DFT results

formula, symmetry, method, result
W2RhAl, I4/mmm, r²SCAN, volume of the conventional unit cell 118.9 Å³; number of atoms in the cell 8
Ce₂SBr₂, R3̄m, r2SCAN+rVV10, "cell volume (hexagonal axes, Z = 3) 438.9 Å³"
Sc6PtSe2, P-62m, r²SCAN, cell volume V 181.9 Å³; number of formula units Z 1
SrPd2InGa2, P-3m1, r²SCAN, unit cell volume (Z = 1) 125.7 Å³
RhAsS, P2₁3, GGA-PBEsol, cell volume (12 atoms) 190.9 Å³
hexagonal niobium diboride, -, GGA-PBE, unit cell volume (Z = 1) 27.81 Å³; volume per atom 9.271 Å³
YCo2Ge2, I4/mmm, GGA-PBEsol, unit cell volume 152.5 Å³; number of formula units Z 2
Sc₂InAl₂N₅ (scandium indium aluminum nitride), C2/m, r²SCAN, unit-cell volume 209.0 Å³; number of formula units Z 2
CaAl₂O₃(TeO₃), R3, r²SCAN, volume of the conventional unit cell (hexagonal axes) 318.3 Å³; number of formula units Z 3
TlCo₂F₆ (thallium cobalt fluoride), Imma, r2SCAN+U, unit cell volume 544.3 Å³; number of atoms in the cell 36
Ba-Hg compound BaHg₅, P6/mmm, GGA-PBEsol, unit cell volume (Z = 1) 159.6 Å³
Li₅V₂Mo₃O₁₀ (lithium vanadium molybdenum oxide), C2/m, r2SCAN+U+rVV10, unit cell volume 382.0 Å³; number of formula units Z 2; volume per atom 9.550 Å³
HfNb₂C₂ (hafnium niobium carbide), Immm, PET-MAD-S 1.6 (machine-learned potential), volume of the unit cell (Z = 2) 137.4 Å³
Ca₂Co₃O₇ (calcium cobalt oxide), C2/m, r²SCAN, volume of the conventional unit cell 230.6 Å³; number of atoms in the cell 24
C₃H₁₂InN, R3m, HSE06+D3(BJ), "unit cell volume (hexagonal axes, Z = 3) 537.1 Å³; volume per atom 10.53 Å³"
IrRuCu2Al4, P3m1, r2SCAN+SOC, unit cell volume 115.2 Å³; number of atoms in the cell 8; volume per atom 14.39 Å³
beta-MgPd₃, Pm3̄m, GGA-PBEsol, unit cell volume 59.58 Å³; number of atoms in the cell 4
ordered Hg₀.₅Zn₀.₅S, P3m1, Stillinger-Weber (force field), unit cell volume (4 atoms) 89.25 Å³
CaPd₅Ge₂ (calcium palladium germanide), Immm, r²SCAN, volume of the conventional unit cell 276.8 Å³; number of formula units Z 2
ScHfOsIr, F-43m, r²SCAN, volume of the unit cell 269.1 Å³; number of formula units Z 4
BaSrRhH₅ (barium strontium rhodium hydride), Imm2, SevenNet-l3i5 (machine-learned potential), conventional cell volume (16 atoms) 242.8 Å³
ordered CdS₀.₂₅Se₀.₂₅Te₀.₅, P2/m, GGA-PBE, cell volume V (8 atoms) 203.2 Å³
rock-salt silver(I) fluoride, Fm3̄m, "PET-MAD (a learned potential that was trained on r2SCAN), at its own relaxed structure and not DFT's", unit cell volume (Z = 4) 119.4 Å³; volume per atom 14.92 Å³
AgInZnGeTe₄, I4̄, PET-OMAD-S (machine-learned potential), volume of the conventional unit cell (Z = 2) 524.2 Å³
La-Zr-Mo compound LaZr₂Mo₆, P3̄m1, GGA-PBE, unit cell volume (Z = 2) 345.6 Å³; volume per atom 19.20 Å³
Rb2PtGe2, P-3m1, PET-OMat-S (machine-learned potential), volume of the conventional unit cell (5 atoms) 216.8 Å³; volume per atom 43.35 Å³
Ti3Te, Pm-3n, r²SCAN, conventional cell volume 139.0 Å³; number of atoms in the cell 8
PbSiCSn, Pmm2, GGA-PBE, unit-cell volume (4 atoms) 94.24 Å³
LaMg2Rh2, P4/mbm, r²SCAN, volume of the conventional unit cell 187.1 Å³; number of formula units Z 2
Sr3Sn2O7, Cmcm, r²SCAN, unit cell volume 681.6 Å³; number of formula units Z 4
V₁₅Si₈O₅₂(AsO₄), R3, r²SCAN, unit cell volume (hexagonal axes) 3214 Å³; number of formula units Z 3; volume per atom 13.39 Å³
AlB2-type TiB2, P6/mmm, r²SCAN, cell volume V 25.53 Å³; number of formula units Z 1; volume per atom 8.511 Å³